r2SCAN with HSE06 band edges run on Fe3Pt contact on SiGe (100) (remark: this method failed its lab check) finished: n-type barrier height = 0.65 eV, p-type barrier height = 0.38 eV
r2SCAN with hybrid band edges run on B0.9Y0.1O1.5–GaN interface (remark: a learned potential made the glass; this method failed a lab check: barrier for electrons) finished: conduction-band offset (B0.9Y0.1O1.5 minus GaN) = 3.796 eV